Calculated properties

According to G₀W₀@r2SCAN, hexagonal CCl2KY2 in P63/mmc (start: r²SCAN) has an inelastic lifetime τ of 2 eV electrons in the G0W0 approximation of 3.4 fs, an inelastic mean free path (IMFP) of 2 eV electrons from G₀W₀ of 1.0 nm, a G0W0 hole lifetime at 2 eV of 6.7 fs, an inelastic scattering length of holes at 2 eV in the G0W0 approximation of 0.8 nm and an inelastic mean free path (IMFP) of 5 eV electrons from G₀W₀ of 0.4 nm. At the G₀W₀@r2SCAN level, Ir2Ge3 in R-3c shows an inelastic lifetime τ of 2 eV electrons in the G0W0 approximation of 6.3 fs, an inelastic mean free path (IMFP) of 2 eV electrons from G₀W₀ of 3.1 nm, an inelastic mean free path (IMFP) of 5 eV electrons from G₀W₀ of 1.1 nm, a G0W0 hole lifetime at 2 eV of 9.3 fs and an inelastic scattering length of holes at 2 eV in the G0W0 approximation of 2.0 nm.